r2SCAN run on Zr2Ag (space group Cmcm) finished: energy above hull = 78 meV/atom, cohesive energy = 4.77 eV/atom, states at Fermi level = 1.05 per eV per atom, unenhanced Sommerfeld coefficient = 7.41 mJ/(mol K²), density = 7.65 g/cm³
r2SCAN+rVV10 run on As2Ca6N (space group P2_1/c) finished: energy above hull = 73 meV/atom, cohesive energy = 3.75 eV/atom, states at Fermi level = 0.07 per eV per atom, unenhanced Sommerfeld coefficient = 1.44 mJ/(mol K²), density = 2.86 g/cm³
r2SCAN run on Ni2AuGa (space group P4/mmm) finished: energy above hull = 61 meV/atom, cohesive energy = 4.08 eV/atom, states at Fermi level = 0.33 per eV per atom, unenhanced Sommerfeld coefficient = 3.08 mJ/(mol K²), density = 12.34 g/cm³, formation energy with spin-orbit coupling = -0.207 eV/atom
r2SCAN run on Ge3Y2 (space group Immm) finished: energy above hull = 25 meV/atom, cohesive energy = 4.78 eV/atom, states at Fermi level = 0.32 per eV per atom, unenhanced Sommerfeld coefficient = 3.80 mJ/(mol K²), density = 6.03 g/cm³
r2SCAN run on Pr2Cu2Cd (space group C2/m) finished: energy above hull = 3 meV/atom, states at Fermi level = 0.80 per eV per atom, unenhanced Sommerfeld coefficient = 9.45 mJ/(mol K²), density = 7.39 g/cm³
r2SCAN run on Ga2ScY2 (space group C2/m) finished: energy above hull = 58 meV/atom, cohesive energy = 4.19 eV/atom, states at Fermi level = 0.60 per eV per atom, unenhanced Sommerfeld coefficient = 7.05 mJ/(mol K²), density = 4.98 g/cm³
r2SCAN run on Cu3Pd4Zr2 (space group C2/m) finished: energy above hull = 79 meV/atom, cohesive energy = 4.89 eV/atom, states at Fermi level = 0.46 per eV per atom, unenhanced Sommerfeld coefficient = 9.72 mJ/(mol K²), density = 9.75 g/cm³
r2SCAN run on Ga9Mg3Ni2 (space group Immm) finished: energy above hull = 54 meV/atom, cohesive energy = 3.05 eV/atom, states at Fermi level = 0.23 per eV per atom, unenhanced Sommerfeld coefficient = 7.6 mJ/(mol K²), density = 6.03 g/cm³
r2SCAN run on Cu2NiPd3 (space group Cmmm) finished: energy above hull = 16 meV/atom, cohesive energy = 4.20 eV/atom, states at Fermi level = 0.44 per eV per atom, unenhanced Sommerfeld coefficient = 6.24 mJ/(mol K²), density = 10.58 g/cm³
r2SCAN run on Hg3Zr5 (space group P4/mmm) finished: energy above hull = 20 meV/atom, cohesive energy = 3.94 eV/atom, states at Fermi level = 0.89 per eV per atom, unenhanced Sommerfeld coefficient = 16.72 mJ/(mol K²), density = 10.01 g/cm³, formation energy with spin-orbit coupling = -0.265 eV/atom
r2SCAN run on CeN3Np (space group Pnma) finished: energy above hull = 7 meV/atom, cohesive energy = 6.08 eV/atom, states at Fermi level = 0.46 per eV per atom, unenhanced Sommerfeld coefficient = 5.40 mJ/(mol K²), density = 9.56 g/cm³, formation energy with spin-orbit coupling = -1.586 eV/atom
r2SCAN run on Ce2Ge5Pd3 (space group Ibam) finished: energy above hull = 0.0 meV/atom, cohesive energy = 4.74 eV/atom, states at Fermi level = 0.42 per eV per atom, unenhanced Sommerfeld coefficient = 9.8 mJ/(mol K²), density = 8.33 g/cm³
r2SCAN run on MgRhZn4 (space group Pmma) finished: energy above hull = 117 meV/atom, cohesive energy = 2.40 eV/atom, states at Fermi level = 0.30 per eV per atom, unenhanced Sommerfeld coefficient = 4.26 mJ/(mol K²), density = 7.09 g/cm³
r2SCAN run on Ru4ZnZr3 (space group P4/mmm) finished: energy above hull = 22 meV/atom, cohesive energy = 6.02 eV/atom, states at Fermi level = 0.39 per eV per atom, unenhanced Sommerfeld coefficient = 7.44 mJ/(mol K²), density = 9.45 g/cm³
r2SCAN run on GeRh3Ti2 (space group Cmmm) finished: energy above hull = 97 meV/atom, cohesive energy = 5.67 eV/atom, states at Fermi level = 0.84 per eV per atom, unenhanced Sommerfeld coefficient = 11.94 mJ/(mol K²), density = 9.16 g/cm³
r2SCAN+rVV10 run on As3Ba2Pt (space group Fmmm) finished: energy above hull = 77 meV/atom, cohesive energy = 4.32 eV/atom, states at Fermi level = 0.43 per eV per atom, unenhanced Sommerfeld coefficient = 6.06 mJ/(mol K²), density = 7.09 g/cm³, formation energy with spin-orbit coupling = -1.017 eV/atom
r2SCAN run on Mn2NiPt6 (space group Fmmm) finished: energy above hull = 43 meV/atom, cohesive energy = 5.44 eV/atom, states at Fermi level = 0.61 per eV per atom, unenhanced Sommerfeld coefficient = 12.96 mJ/(mol K²), density = 17.06 g/cm³, formation energy with spin-orbit coupling = -0.397 eV/atom
r2SCAN run on UNiPN (space group P4/nmm) finished: energy above hull = 0.0 meV/atom, cohesive energy = 5.85 eV/atom, states at Fermi level = 0.71 per eV per atom, unenhanced Sommerfeld coefficient = 6.72 mJ/(mol K²), density = 10.08 g/cm³, formation energy with spin-orbit coupling = -1.305 eV/atom
r2SCAN+rVV10 run on BaSbSe3 (space group P2_1/c) finished: energy above hull = 106 meV/atom, cohesive energy = 3.68 eV/atom, states at Fermi level = 0.06 per eV per atom, unenhanced Sommerfeld coefficient = 0.65 mJ/(mol K²), density = 5.43 g/cm³, formation energy with spin-orbit coupling = -1.055 eV/atom
r2SCAN run on AgGaIn2 (space group P4/mmm) finished: energy above hull = 105 meV/atom, cohesive energy = 2.57 eV/atom, states at Fermi level = 0.34 per eV per atom, unenhanced Sommerfeld coefficient = 3.24 mJ/(mol K²), density = 7.98 g/cm³
r2SCAN run on Au3MnPd12 (space group P4/mmm) finished: energy above hull = 1 meV/atom, cohesive energy = 4.06 eV/atom, states at Fermi level = 0.92 per eV per atom, unenhanced Sommerfeld coefficient = 34.6 mJ/(mol K²), density = 12.97 g/cm³, formation energy with spin-orbit coupling = -0.145 eV/atom
r2SCAN run on Fe2GePY (space group I4mm) finished: energy above hull = 137 meV/atom, cohesive energy = 4.80 eV/atom, states at Fermi level = 0.45 per eV per atom, unenhanced Sommerfeld coefficient = 5.30 mJ/(mol K²), density = 6.47 g/cm³
r2SCAN run on Ni5RuZn4 (space group P4/mmm) finished: energy above hull = 43 meV/atom, cohesive energy = 3.70 eV/atom, states at Fermi level = 0.57 per eV per atom, unenhanced Sommerfeld coefficient = 13.4 mJ/(mol K²), density = 9.35 g/cm³
r2SCAN run on CuPt2Sc2Zn (space group Ibam) finished: energy above hull = 56 meV/atom, cohesive energy = 5.02 eV/atom, states at Fermi level = 0.51 per eV per atom, unenhanced Sommerfeld coefficient = 7.14 mJ/(mol K²), density = 9.93 g/cm³, formation energy with spin-orbit coupling = -0.874 eV/atom